Simulation summary

Crystal; Space group; Case; Functional; Result
stannite Cu2HgSnTe4; -; Cd_i; the study of a defect (r²SCAN, against HSE06's band edges); "defect's formation energy in mid-gap, under the growth that favours it 1.58 eV; interstitial's formation energy in mid-gap, from its element 0.74 eV"
AgMg2InSe4; Cm; interstitial Cu; the study of a defect (r²SCAN+rVV10, against HSE06's band edges); "defect's formation energy in mid-gap, under the growth that favours it 0.84 eV; interstitial's formation energy in mid-gap, from its element 0.69 eV"
Zn3Ga4Al3Ge3N13; P63; C on N's site; the study of a defect (r²SCAN, against HSE06's band edges, with one trapped carrier's self-interaction removed); defect's formation energy in mid-gap, under the growth that favours it 0.96 eV
triclinic Sc11Nb3O24; P1, No. 1; vanadium on the Sc site; the study of a defect (r²SCAN, against HSE06's band edges); defect's formation energy in mid-gap, under the growth that favours it -0.19 eV
tetragonal CuHgBeGaTe4; I-4, No. 82; H_i; the study of a defect (r²SCAN+rVV10, against HSE06's band edges); defect's formation energy in mid-gap, under the growth that favours it 1.91 eV
orthorhombic AgHg2BS4; Pmn2_1, No. 31; As_S; the study of a defect (r²SCAN, against HSE06's band edges); "defect's formation energy in mid-gap, under the growth that favours it 0.99 eV; defect's formation energy in mid-gap on its cheapest site, under the growth that favours it 0.99 eV"
cubic In4SnSe4; Pa-3, No. 205; Cl_i; the study of a defect (r²SCAN, against HSE06's band edges); "defect's formation energy in mid-gap, under the growth that favours it 0.69 eV; interstitial's formation energy in mid-gap, from its element -1.01 eV"
tetragonal AgMg2GaTe4; I-42m, No. 121; Li_Mg; the study of a defect (r²SCAN+rVV10, against HSE06's band edges, with one trapped carrier's self-interaction removed); defect's formation energy in mid-gap, under the growth that favours it 0.06 eV
cubic ordered In0.75Al1.25O3; Ia-3d, No. 230; H_i; the study of a defect (r²SCAN, against HSE06's band edges); defect's formation energy in mid-gap, under the growth that favours it 0.20 eV
tetragonal PrSF; P4/nmm, No. 129; H_i; the study of a defect (r²SCAN+rVV10, against HSE06's band edges); defect's formation energy in mid-gap, under the growth that favours it 1.12 eV
Zn4Ga3Al5O16; R32; interstitial Au; the study of a defect (r²SCAN, against HSE06's band edges); "defect's formation energy in mid-gap, under the growth that favours it 6.10 eV; mid-gap cost of interstitial Au from its element 6.10 eV"
cassiterite (SnO2); -; Bi_Sn; the study of a defect (r²SCAN, against HSE06's band edges); defect's formation energy in mid-gap, under the growth that favours it 0.75 eV
ZnO; -; Li_Zn; the study of a defect (r²SCAN, against HSE06's band edges, with one trapped carrier's self-interaction removed); defect's formation energy in mid-gap, under the growth that favours it 0.76 eV
orthorhombic ordered Sn0.75Ge0.25O2; Immm, No. 71; As_Ge; the study of a defect (r²SCAN, against HSE06's band edges, with one trapped carrier's self-interaction removed); "defect's formation energy in mid-gap, under the growth that favours it -0.63 eV; defect's formation energy in mid-gap on its cheapest site, under the growth that favours it -0.63 eV"
monoclinic SrAl4O7; C2/c, No. 15; Ni_Al; the study of a defect (r²SCAN, against HSE06's band edges); defect's formation energy in mid-gap, under the growth that favours it 1.14 eV
beta-SnS; -; Mg_i; the study of a defect (r²SCAN+rVV10, against HSE06's band edges); "defect's formation energy in mid-gap, under the growth that favours it 1.95 eV; interstitial's formation energy in mid-gap, from its element -0.45 eV"
orthorhombic La2MgO4; Cmce, No. 64; Sr_La; the study of a defect (r²SCAN, against HSE06's band edges, with one trapped carrier's self-interaction removed); defect's formation energy in mid-gap, under the growth that favours it -0.53 eV